Computed values

## Y3Co7Cu2 [#166]
DFT (r2SCAN) results
C11: 199 GPa
C12: 120 GPa
C13: 67.7 GPa
C33: 190 GPa
C44: 11.7 GPa
C14: -7.3 GPa

## InTeS [#14]
r²SCAN+rVV10 results
C11: 73.9 GPa
C12: 24.4 GPa
C13: 32.5 GPa
C22: 43.2 GPa
C23: 29.9 GPa
C33: 58.1 GPa

## Ti3Al [#223]
DFT (r2SCAN) results
C11: 204 GPa
C12: 64.7 GPa
C44: 55.3 GPa

## Mo2SbSe2 [#11]
DFT (r2SCAN) results
C11: 157 GPa
C12: 52.5 GPa
C13: 50.6 GPa
C22: 175 GPa
C23: 55.2 GPa
C33: 129 GPa

## Sr2ZnSi [#11]
DFT (r2SCAN) results
C44: 32.5 GPa
C55: 22.1 GPa
C66: 30.3 GPa
C15: -6.3 GPa
C25: -1.2 GPa
C35: 4.9 GPa

## Na3MoO3N [#31]
DFT (r2SCAN) results
C11: 76.3 GPa
C12: 43.4 GPa
C13: 36.4 GPa
C22: 75.3 GPa
C23: 33.3 GPa
C33: 47.8 GPa

## CaYMn2O6 [#31]
r²SCAN+U results
C44: 53.7 GPa
C55: 95.7 GPa
C66: 117 GPa

## NiUS3 [#62]
DFT (r2SCAN) results
C44: 45.2 GPa
C55: 51.6 GPa
C66: 44.7 GPa

## Mg2GaSbN4 [#31]
DFT (r2SCAN) results
C44: 75.1 GPa
C55: 64.6 GPa
C66: 60.7 GPa

## Y2IrGa2 [C2/m]
DFT (r2SCAN) results
C11: 145 GPa
C12: 71.2 GPa
C13: 56.2 GPa
C22: 140 GPa
C23: 82.4 GPa
C33: 139 GPa

## La3PtSi3 [Imm2]
DFT (r2SCAN) results
C44: 29.1 GPa
C55: 25.0 GPa
C66: 47.1 GPa

## HfZr6Rh2 [#12]
DFT (r2SCAN) results
C46: -6.6 GPa

## Ca2AgTeO6 [P1]
DFT (r2SCAN) results
C24: -26.9 GPa
C25: 13.4 GPa
C26: -0.8 GPa
C34: -16.7 GPa
C35: -10.6 GPa
C36: -0.2 GPa

## C6H2N2S2 [#2]
r²SCAN+rVV10 results
C24: -3.1 GPa
C25: 1.9 GPa
C26: 5.8 GPa
C34: -0.8 GPa
C35: 3.4 GPa
C36: -2.5 GPa

## C4H4CoN2O6V2 [#15]
r²SCAN+rVV10 results
C11: 115 GPa
C12: 39.4 GPa
C13: 61.4 GPa
C22: 71.4 GPa
C23: 16.3 GPa
C33: 105 GPa

## perovskite CaRhO3 [Pnma]
DFT (r2SCAN) results
C44: 61.8 GPa
C55: 93.8 GPa
C66: 89.9 GPa

## La2CuAl3 [#194]
DFT (r2SCAN) results
C11: 130 GPa
C12: 37.2 GPa
C13: 53.0 GPa
C33: 104 GPa
C44: 37.8 GPa

## Au2P7 [#12]
DFT (r2SCAN) results
C46: -10.0 GPa

## CaLaFeTiO6 [#7]
r²SCAN+U and HSE06 results
C11: 313 GPa
C12: 126 GPa
C13: 132 GPa
C22: 286 GPa
C23: 119 GPa
C33: 301 GPa

## Tl3Co(NO2)6 [#202]
r²SCAN+U results
C11: 57.8 GPa
C12: 12.3 GPa
C44: 6.6 GPa

## Ba2Zn2Ga [#12]
DFT (r2SCAN) results
C46: 0.2 GPa

## CoNi3Si4 [#6]
DFT (r2SCAN) results
C44: 132 GPa
C55: 151 GPa
C66: 148 GPa
C15: 0.1 GPa
C25: 0.1 GPa
C35: 1.5 GPa